Computed values

Nb1 Ru4 Sc1 (F-43m) (with the lattice vectors of ScNbCo4) was studied in r²SCAN+rVV10, where its calculated band gap equals 0.0 eV.
F6 Ge1 Li2 (P-31m) was studied in HSE06+BSE, where its binding energy of the lowest direct exciton equals 2.840 eV, its energy of the lowest bright exciton equals 6.578 eV and its refractive index at 589 nm with excitons equals 1.514.
Within r²SCAN+U+rVV10, Ca1 I6 Mn1 Rb2 (R-3) is found to have an energy above hull of 39 meV/atom, a density of 4.20 g/cm³ and a formation energy with spin-orbit coupling of -1.453 eV/atom.
Cl3 P1 (P-1) was studied in HSE06+D3(BJ) (remark: doubtful), where its hole mass (harmonic mean over directions) equals 1.845 m_e.
Within PET-OMat-S (machine-learned potential), a germanium atom occupying a silicon lattice site (next to 6 Ni, 1 Ru and 6 Si) in Ni3 Ru1 Si4 (R3) (site fraction 1/16) is found to have a substitution energy of 0.6 eV.
Within PET-OMAD-S (machine-learned potential), Pb3 Se4 Sn3 Te2 (C2/m) is found to have a volume of 29 Å³ per atom.
Within r²SCAN, YMg3Pt (P21/m) is found to have a shear modulus of 22.8 GPa, a Young's modulus of 60.5 GPa, a Poisson ratio of 0.33, a density of 5.34 g/cm³, a hydrostatic bulk modulus of 58.0 GPa and a universal anisotropy index of 1.9.
Within r²SCAN, Ba2BiCu3O6 (P4/mmm) is found to have a nearest neighbours (Cu–O) of 1.79 Å, a nearest neighbours (Bi–O) of 2.49 Å and a nearest neighbours (Ba–O) of 2.79 Å.
the Y5Si3/silicon(001) interface, with As segregated at the interface was studied in r²SCAN, where its interface energy equals -0.04 J/m².
Within r²SCAN, Co1 Ni2 Pt6 (Fmmm) is found to have a magnetisation of 0.57 T and a spin polarisation at Fermi level of -52 %.
Within r²SCAN+rVV10, non-crystalline Pb–Nb–Bi–O (14.4 at.% Pb, 12.2 at.% Nb, 11.4 at.% Bi and 62 at.% O) (remark: a learned potential made the glass) is found to have a harmonic heat capacity (500 K) of 0.305 J/(g K) and a harmonic heat capacity (600 K) of 0.313 J/(g K).
Within optB86b-vdW, SrB2O3(OH)2 (P21/c) is found to have a magnetic moment of 0.0 μB per atom.
Hole-type charge carriers in ordered Ga0.75Al0.25N (Pm) was studied in HSE06 + SOC, where its highest power factor over relaxation time (with a coefficient of at least 100 microvolt per K, 300 K) equals 13 ×10¹⁰ W/(m K² s).
Within SCAN+rVV10, D03-ordered Fe3Al (biaxially strained by -1% in the (111) plane) (remark: doubtful) is found to have a volume of 12 Å³ per atom.
Within r²SCAN with HSE06 band edges, the silver vacancy in Ag1 Al1 Hg2 S4 (I-42m) (growth conditions giving the lowest defect formation energy) (remark: further charges may be stable) is found to have a formation energy with Fermi level in mid gap of 0.45 eV.
Within GGA-PBEsol, Ga1 Ge1 Ta1 Zn1 (I-4m2) is found to have a lowest optical phonon at the zone centre (negative if imaginary) of 58.35 cm⁻¹, a resistivity from phonons at 300 K (in the basal plane) of 34.01 μΩ cm, a resistivity from phonons at 300 K (along c) of 38.38 μΩ cm, an electron-phonon coupling constant λ of 0.487 and an electrons' mean free path at 300 K of 5.041 nm.